[r2SCAN] Bi2Hf25Zr13Ge12O104 (I-4, No. 82): volume of the conventional unit cell = 3435 Å³, number of formula units Z = 2, volume per atom = 11.01 Å³
[r2SCAN] Nb3Pd2 (I4/mmm, No. 139): volume of the conventional unit cell = 165.2 Å³, number of atoms in the cell = 10
[r2SCAN] CoBe4Al (P-6m2, No. 187): volume of the conventional unit cell (Z = 2) = 106.7 Å³
[r2SCAN] Lu2MgTiO6 (P2_1/c, No. 14): volume of the conventional unit cell (Z = 2) = 218.8 Å³
[LDA] BiSb3S2Te4 (R3m, No. 160): volume of the conventional unit cell (hexagonal axes, 30 atoms) = 848.8 Å³, volume per atom = 28.29 Å³
[LDA] LaHI2 (P6_3/mmc, No. 194): volume of the conventional unit cell = 222.8 Å³, number of atoms in the cell = 8, volume per atom = 27.84 Å³
[vdW-DF2] Mg3Cd (P63/mmc): volume of the conventional unit cell = 183.6 Å³, number of formula units Z = 2
[r2SCAN] BaSrZrO4 (C2/m, No. 12): volume of the conventional unit cell = 453.6 Å³, number of atoms in the cell = 28, volume per atom = 16.20 Å³
[r2SCAN] Ca6Pd2Sn (Immm, No. 71): volume of the conventional unit cell (36 atoms) = 1042 Å³, volume per atom = 28.95 Å³
[r2SCAN] ScCo6Ga5 (Cmmm, No. 65): volume of the conventional unit cell = 292.3 Å³, number of formula units Z = 2
[SevenNet-0 (machine-learned potential)] Cd2Hg3ZnS6 (Cm, No. 8): volume of the conventional unit cell (24 atoms) = 615.7 Å³
[PBEsol] Ag (R-3m): volume of the conventional unit cell (hexagonal axes, 9 atoms) = 149.8 Å³
[PBEsol] TaWMo4 (Cmmm): volume of the conventional unit cell = 188.8 Å³, number of formula units Z = 2
[PBE] CdZn2Te3 (C2221): volume of the conventional unit cell (Z = 4) = 758.7 Å³
[r²SCAN+D3(BJ)] antiperovskite Ba3SnO: volume of the conventional unit cell = 163.0 Å³, number of formula units Z = 1
[vdW-DF-C09] rock-salt SnP (Fm-3m): volume of the conventional unit cell = 172.8 Å³, number of atoms in the cell = 8
[r2SCAN] AgZr2(PO4)3 (R-3c): volume of the conventional unit cell (hexagonal axes) = 1556 Å³, number of atoms in the cell = 108
[PBEsol] RbCuFCl2 (I4/mcm, No. 140): volume of the conventional unit cell (20 atoms) = 416.3 Å³
[PBEsol] Ag5Al2 (I4/mmm, No. 139): volume of the conventional unit cell = 226.1 Å³, number of atoms in the cell = 14
[r2SCAN] LuAgS2 (I4_1md, No. 109): volume of the conventional unit cell (16 atoms) = 336.6 Å³
[r2SCAN] Mn2VAl (Fm-3m): volume of the conventional unit cell = 222.4 Å³, number of formula units Z = 4
[r²SCANh] Ba2TiReO6 (P4/mmm, No. 123): volume of the conventional unit cell (10 atoms) = 128.7 Å³, volume per atom = 12.87 Å³
[PBEsol] Fe2IrB3 (R32, No. 155): volume of the conventional unit cell (hexagonal axes) = 159.2 Å³, number of formula units Z = 3
[SevenNet-0 (machine-learned potential)] ordered In0.6Ga0.4P (I-4m2, No. 119): volume of the conventional unit cell = 480.0 Å³, number of atoms in the cell = 20
[r2SCAN] Ti5CrRh4 (P4/mmm, No. 123): volume of the conventional unit cell (Z = 1) = 145.1 Å³
[r²SCAN+rVV10] BaPd (Cmcm, No. 63): volume of the conventional unit cell (Z = 4) = 238.2 Å³
[PET-OMAD-S (machine-learned potential)] Ga7As2P2Sb3 (P1): volume of the conventional unit cell (14 atoms) = 337.5 Å³, volume per atom = 24.11 Å³
[PBE] Ta2NbCN2 (Amm2): volume of the conventional unit cell = 141.1 Å³, number of formula units Z = 2, volume per atom = 11.76 Å³
[PBEsol] La2Al2O2Se3S (Pmc2_1, No. 26): volume of the conventional unit cell = 379.2 Å³, number of formula units Z = 2
[r2SCAN] Sc3RhC4 (Immm, No. 71): volume of the conventional unit cell = 185.4 Å³, number of formula units Z = 2
[PBEsol] B2 AlIr (Pm-3m): volume of the conventional unit cell = 26.75 Å³, number of atoms in the cell = 2
[r2SCAN] La4IrO7 (C2/m, No. 12): volume of the conventional unit cell (Z = 2) = 372.2 Å³, volume per atom = 15.51 Å³